{"compound": "Ru₆TiGe₆", "space_group": "#191", "method": "r²SCAN", "formation energy per atom [eV/atom]": -0.1}
{"compound": "RbCaCoCl5", "space_group": "C2/c", "method": "r²SCAN+U+rVV10", "on-site magnetic moment m_Co [μB]": 2.60}
{"compound": "KSb₂", "space_group": "#12", "method": "HSE06 + SOC", "σ/τ at zero doping and T = 600 K [×10¹⁸ per Ω m s]": 0.023, "σ/τ at zero doping and T = 900 K [×10¹⁸ per Ω m s]": 0.30}
{"compound": "RhPSe", "space_group": "#31", "method": "r²SCAN", "nearest-neighbour P–Se distance [Å]": 2.33, "nearest-neighbour Rh–P distance [Å]": 2.34}
{"compound": "VW2Mo", "space_group": "F-43m", "method": "r²SCAN", "average volume per atom [Å³/atom]": 15}
{"compound": "potassium triselenide (K₂Se₃)", "space_group": "#36", "method": "r²SCAN and r²SCAN+rVV10", "remark": "signs depend on the cell's orientation", "Pockels tensor component r33 [pm/V]": 33.7, "Pockels tensor component r51 [pm/V]": 28.9, "Pockels tensor component r13 [pm/V]": 23.3, "Pockels tensor component r23 [pm/V]": 2.93, "Pockels tensor component r42 [pm/V]": 2.70}
{"compound": "beta-zirconium nitride bromide", "system": "N_Br defect", "method": "HSE", "trap level Et − Ev (2+/+) [eV]": 0.57, "trap depth Ec − Et (2+/+) [eV]": 1.79}
{"compound": "ZrTaSb", "space_group": "I4/mmm", "method": "r²SCAN", "formation energy per atom [eV/atom]": -0.5}
{"compound": "gamma-manganese dioxide", "space_group": "#12", "method": "r²SCAN+U", "formation energy per atom [eV/atom]": -1.8, "experiment": "MnO2 (Braunstein): formation enthalpy -520 kJ/mol (298 K)"}
{"compound": "SnGa₂In₉", "space_group": "#47", "method": "HSE", "D(E) averaged from about 0.4 eV below to about 0.4 eV above EF [states/eV per atom]": 0.406}
{"compound": "PdAsTe", "space_group": "#198", "method": "r²SCAN", "C11 [GPa]": 163, "C12 [GPa]": 62.2, "C44 [GPa]": 33.3}
{"compound": "BaMn2(P2O7)2", "space_group": "P-1", "method": "r²SCAN+U", "mass-specific isochoric heat capacity at 298 K [J g⁻¹ K⁻¹]": 0.568}
{"compound": "thiospinel CuTi2S4", "space_group": "Fd-3m", "method": "r²SCAN", "Curie temperature [K]": 95, "mean-field critical temperature [K]": 147, "ΘCW [K]": 147, "magnon energy bandwidth [meV]": 300}
{"compound": "Fe₂B(101)/Pt₂Ge(101̄0) interface", "method": "r²SCAN+rVV10", "work of separation [J/m^2]": 3.62, "minimum distance across the interface d_min [Å]": 2.20, "work function difference (Fe₂B minus Pt₂Ge) [eV]": -0.86}
{"compound": "CsIn7S9", "space_group": "Pmmn", "method": "r²SCAN+rVV10 shifted to the HSE06 gap", "computed absorption onset relative to the band gap [eV]": 0.19, "direct optical absorption onset E_onset at 10 μm⁻¹ [eV]": 3.45, "direct contribution to the absorption coefficient at 589 nm [per μm]": 0.00, "ideal solar cell efficiency for a 0.5 μm thick absorber with direct absorption only [%]": 8.6}
{"compound": "Au₂RhBa₄", "space_group": "#12", "method": "r²SCAN", "unscreened plasma frequency [eV]": 2.46, "square root of the mean-square Fermi velocity [×10⁵ m/s]": 3.50, "resistivity–mean free path product (ρλ) [×10⁻¹⁶ Ω m²]": 30.6, "smallest intraband plasma frequency [eV]": 2.29, "max. plasma freq. [eV]": 2.65, "resistivity scaling figure of merit ρλ for the best axis [×10⁻¹⁶ Ω m²]": 27.7}
{"compound": "amorphous SiO2", "system": "W on Si's site", "method": "HSE", "remark": "this method missed its lab check; a learned potential made the glass; HSE06 spreads holes too much in silica; often inside a band", "σ of the vertical level E − EV over sites, q = 0 → -1 [eV]": 0.32}
{"compound": "BeZnSn2As4", "space_group": "I-42m", "system": "at 600 K", "method": "r²SCAN", "a-axis phonon thermal conductivity κph [W m-1 K-1]": 9.6, "lattice thermal conductivity along the b axis [W m-1 K-1]": 9.6, "lattice thermal conductivity along [001] [W m-1 K-1]": 7.6}
{"compound": "Hg₂As₃Br", "space_group": "#15", "system": "Cl_Br defect, in the growth environment that most promotes this defect", "method": "r²SCAN+rVV10 with HSE06 band edges", "defect formation energy ΔHD,q (q = 0, EF = EV) [eV]": 0.04}
{"compound": "BaZnC₂N₄ (010) surface", "space_group": "#61", "system": "N-terminated, with Ba beneath", "method": "r²SCAN", "surface energy per unit area [J/m^2]": 0.6}
{"compound": "Ga₄PtSr₂Ge₃", "space_group": "#115", "method": "r²SCAN", "Sr-site Vzz [×10²¹ V/m²]": 2.36, "(Vxx − Vyy)/Vzz at the Sr site": 0.68, "Sr quadrupolar coupling magnitude [MHz]": 17.4, "Sr NQR frequency ν_NQR (highest line) [MHz]": 2.78}
{"compound": "CaAs₂O₆ (101̄0) surface", "space_group": "#162", "system": "terminated by a half layer of CaO₂, with As beneath, from the bulk band edges", "method": "HSE", "E_vac − E_VBM [eV]": 8.1}
{"compound": "U₂CoS₅", "space_group": "#15", "method": "r²SCAN", "root-mean-square displacement of Co along one axis at 0 K [Å]": 0.050, "root-mean-square displacement of U along one axis at 0 K [Å]": 0.032, "root-mean-square displacement of S along one axis at 0 K [Å]": 0.052}
{"compound": "Ba3TiS5", "space_group": "I4/mcm", "system": "Ta on Ti's site, in the growth that favours it most", "method": "r²SCAN+rVV10 with HSE06 band edges", "remark": "further charges may be stable", "defect formation energy with EF halfway between the VBM and CBM [eV]": -0.01}
{"compound": "Zn₄Ni", "space_group": "#87", "method": "r²SCAN", "ε″ (interband, 0.5 eV)": 68, "ε″ (interband, 0.75 eV)": 56, "ε″ (interband, 1 eV)": 40, "ε″ (interband, 1.25 eV)": 30, "ε″ (interband, 1.5 eV)": 25, "ε″ (interband, 2 eV)": 26}
{"compound": "TaNb2N5", "space_group": "Cmc21", "method": "HSE", "computed band-gap energy [eV]": 1.9}
{"compound": "open-framework silicon (Si24)", "system": "(010)-oriented surface, terminated by a half layer of Si, with Si and Si beneath, from the bulk band edges", "method": "HSE", "CBM depth below vacuum [eV]": 3.8, "experiment": "Si (diamond, Fd-3m): surface electron affinity 4.05 eV (300 K)"}
{"compound": "NbLi₃Se₃Te", "space_group": "#160", "method": "GGA-PBEsol", "computed band-gap energy [eV]": 2.0}
{"compound": "CoSi(100)/ZnCl₂(010) interface", "method": "r²SCAN+rVV10", "minimum distance across the interface d_min [Å]": 2.28, "interface dipole (ID) [eV]": -1.07}
{"compound": "molybdenum diarsenide (MoAs₂)", "space_group": "#12", "system": "+4.5% axial strain along [001] at fixed cross-section", "method": "MGGAC", "computed band-gap energy [eV]": 0.0, "experiment": "unstrained MoAs2 (C2/m): band gap 0 eV (a metal, no gap)"}
{"compound": "Li₂RbF₃", "space_group": "#139", "method": "r²SCAN", "energy above hull (E_hull) [meV/atom]": 17, "cohesive energy Ec [eV/atom]": 4.14, "D_calc [g/cm^3]": 3.57}
{"compound": "Al₃PAs₂", "space_group": "#156", "system": "+2.4% isotropic strain within the (0001) plane", "method": "HSE", "computed minimum vertical band gap [eV]": 2.577}